DFT results

MoS₂Se₂Sn (space group Pm, No. 6), at 2 GPa; rVV10; average DOS within approximately ±0.2 eV of the Fermi level: 0.348 states/eV per atom
KCuInCl6 (space group C2); r2SCAN+rVV10; d_NN(Cu–Cl): 2.30 Å; d_NN(In–Cl): 2.45 Å; d_NN(K–Cl): 3.07 Å
(010)-oriented CaN₂OW surface (space group Pmc2₁, No. 26), O termination above Ca, from the bulk band edges; r2SCAN; surface ionisation energy: 5.05 eV
HgMg₂S₃ (space group Fdd2, No. 43), Sb atom occupying a Hg lattice site, 1 in 4; PBEsol (remark: doubtful); calculated widest band gap in the vicinity of the Fermi level: 0.719 eV
Au₈Ge₂In₃ (space group C2/m, No. 12); r2SCAN; CIELAB lightness L*: 88; a* value: 0.00; colour coordinate b*: 2; C*: 2
Hf₃N₈Sc₄Ti (space group R3̄m, No. 166); r2SCAN; d_NN(Ti–N): 2.21 Å; d_NN(Hf–N): 2.22 Å; d_NN(Sc–N): 2.25 Å
Sc2ZnAl3 (space group P63/mmc); SG4; average DOS within approximately ±0.4 eV of the Fermi level: 0.696 states/eV per atom
C2H5ClCuO4 (space group P21/c); r2SCAN+rVV10; m_h* (∥ c): 1.8 mₑ; effective mass of holes normal to the (100) plane: 17 mₑ; hole eff. mass (b direction): 48 mₑ
B1 MgO, Ag atom occupying a Mg lattice site; r2SCAN, against HSE06's band edges; donor energy level below the bottom of the conduction band: 4.59 eV; defect acceptor level above the valence band edge: 2.92 eV; ionisation energy of the defect's deepest level with respect to the closer band edge: 2.92 eV
F₆Na₂Ti (space group P3̄1m, No. 162), on the lattice of Na2ZrF6; PBEsol; bulk modulus B: 28 GPa
AgHf₃ (space group Pm3̄n, No. 223); r2SCAN; wavelength of the reflectance dip: 430 nm; dip reflectance: 55 %
YPdF7 (space group P21/c); HSE06; calculated E_g (direct): 4.12 eV; calculated band gap with SOC: 4.09 eV
Pb3SnO6 (space group R-3); PBEsol; cell volume per atom: 14.4 A^3/atom
CsH₆LiOs (space group Cm, No. 8); r2SCAN shifted to the HSE06 gap; refractive index along a* (λ = 589 nm): 1.91; c-axis refractive index at 589 nm: 1.95; refractive index for 589 nm light polarised parallel to the b-axis: 2.23
O₅SeY₂ (space group Aem2, No. 39); HSE06+D3(BJ); formation energy per atom: -2.73 eV atom⁻¹
CaLaMg₄ (space group Imm2, No. 44); r2SCAN; unscreened Drude plasma frequency ħω_p: 3.29 eV; minimum principal-axis bare plasma energy ħω_p,min: 2.78 eV; energy of the lowest-lying plasmon: 10.03 eV; plasmonic quality factor −ε_1/ε_2 at 633 nm: 1.1; fraction of incident sunlight absorbed by an opaque specimen: 31 %; daylight transmittance of a 10 nm film: 41 %